Computed values

Compound	Symmetry	Theory	Result
KVO3	Pbcm	DFT (r2SCAN)	unit cell volume 313.4 Å³; number of formula units Z 4; volume per atom 15.67 Å³
wurtzite InP	P63mc	PET-OMAD-S (machine-learned potential)	unit cell volume 101.7 Å³; number of atoms in the cell 4
Fe2CuGe	I4/mmm	DFT (r2SCAN)	unit cell volume (Z = 2) 98.72 Å³; volume per atom 12.34 Å³
K3NbSe4	I-43m	r2SCAN-L	unit cell volume 511.9 Å³; number of formula units Z 2
YNiCuZn	R3m	PET-OMat-S (machine-learned potential)	unit cell volume (hexagonal axes) 205.0 Å³; number of formula units Z 3
VW2MoSi8	P4/mmm	vdW-DF	unit cell volume 168.1 Å³; number of formula units Z 1
SrNi2SiGe	I4mm	MACE-MPA-0 (machine-learned potential)	unit cell volume (Z = 2) 174.9 Å³
Sr3Mn2O6	R-3m	r2SCAN+U	unit cell volume (hexagonal axes, 33 atoms) 498.0 Å³; volume per atom 15.09 Å³
FeIr2	Cmcm	DFT (r2SCAN)	unit cell volume 163.2 Å³; number of formula units Z 4
ordered Cs0.5Rb0.5BaHfTaO6	Cmcm	DFT (r2SCAN)	unit cell volume (80 atoms) 1185 Å³; volume per atom 14.81 Å³
ordered Na0.25Li0.75H2OCl	C2/m	DFT (r2SCAN)	unit cell volume (40 atoms) 473.7 Å³
Zn3As2S2Cl8	C2/m	PET-MAD-S 1.6 (machine-learned potential)	unit cell volume (Z = 2) 835.7 Å³; volume per atom 27.86 Å³